Ba3SrPd4Ag2 [C2] was studied in DFT-PBEsol, where its unit-cell volume equals 502.0 Å³ and its number of formula units Z equals 2. Within DFT (r2SCAN), Nb5Cu [Cmmm] is found to have a unit-cell volume of 204.2 Å³, a number of atoms in the cell of 12 and a volume per atom of 17.02 Å³. Cs3Bi7 [P212121] was studied in r2SCAN+rVV10, where its unit-cell volume (Z = 4) equals 1786 Å³. Within r2SCAN+U, BaFeCr2O8 [P-1] is found to have a unit-cell volume of 180.7 Å³ and a number of atoms in the cell of 12.